Q: What does r2SCAN give for Li2ScZn4 [I4/mmm]?
A: The unit cell volume is 213.6 Å³ and the number of formula units Z is 2.

Q: What does PBEsol give for GaZn₂PtSr [Imm2]?
A: The volume of the unit cell (10 atoms) is 196.6 Å³.

Task: estimate the PBEsol result for LaCs₃Br₆ [Fm-3m].
Answer: unit cell volume 1940 Å³, number of atoms in the cell 40 and volume per atom 48.50 Å³

Task: estimate the PET-OMat-S (machine-learned potential) result for Si₂GeSn [P-4m2].
Answer: cell volume 99.46 Å³ and number of formula units Z 1